Simulation summary

crystal  symmetry  method  remark  net magnetic moment [μB per formula unit]
LaSe2  P21/c, monoclinic  r2SCAN meta-GGA  -  0.00
Lu3AsS3  Pm-3m  r²SCAN+rVV10  -  0.00
B3AsSe2  P-3m1, trigonal  r²SCAN+rVV10  -  0.00
K3Ni(CO3)(PO4)  Pmmn  r²SCAN+U  -  0.00
CuAlPo2  I-42d  r²SCAN+rVV10  -  0.00
Fe3CoPt4Ni6  Pm, monoclinic  HSE06 hybrid DFT  another spin order may be lower  18.10
rutile VO2  P42/mnm, tetragonal  MS2  -  1.00
Li8In3  R-3m  r²SCAN+rVV10  -  0.00